Calculated properties

Crystal; Space group; System; Theory; Result; experiment
Al2In2P3As; R3m; +1% uniaxial strain along [0001]; DD-RSH-CAM; calculated lowest direct bandgap 1.671 eV; -
cubic Rh(111) on orthorhombic BaMgF4(010); -; -; r2SCAN+rVV10; "smallest cross-interface atomic separation 2.34 Å; interface dipole potential 1.05 eV"; -
cubic Sc2O3; Ia-3; -; r²SCAN; formation energy per atom -3.86 eV/atom; formation enthalpy -1908.6 kJ/mol, or -3.9563 eV/atom (Mn2O3 type, 298 K)
Pd3MnSr2Ge4; P-4m2; -; r²SCAN; local magnetic moment on Mn 3.78 μB; -
Ba6As2ON; P21/c; -; r2SCAN+rVV10; "EFG tensor eigenvalue Vzz for As 3.09 ×10²¹ V/m²; (Vxx − Vyy)/Vzz at the As site 0.70; abs(CQ) for As 23.2 MHz; maximum arsenic nuclear quadrupole resonance (NQR) frequency 12.5 MHz; EFG tensor eigenvalue Vzz for O 0.35 ×10²¹ V/m²; (Vxx − Vyy)/Vzz at the O site 0.47"; -
Ba2P2TeO9; P-1; Ba-site vacancy (V_Ba), site 2i at 0.37 0.81 0.42; r2SCAN with HSE06 band edges; "trap level Et − Ev (1-/2-) 2.01 eV; trap depth Ec − Et (1-/2-) 3.15 eV"; -
ULi4K2O6; P-3m1; -; r²SCAN; me* 14.00 m_0; -
Cr2LaTlO8; P4/nnc; -; r2SCAN + SOC; r2SCAN Eg w/ SOC 2.77 eV; -
ThCr2Si2-type Co2PuSi2; -; -; r²SCAN; "interband part of Im ε(ω) at a photon energy of 3 eV 10; interband part of Im ε(ω) at a photon energy of 5 eV 7.5"; -
BaAgPb6; P4/mmm; -; r²SCAN; V/N 33.6 Å3/atom; -
Fe12Sc; I4/mmm; -; r²SCAN; "net magnetization 2.13 T; degree of spin polarisation at the Fermi energy -46 %"; -
Ho3Si3O10F; P21/c; -; r²SCAN; formation energy per atom -3.59 eV/atom; -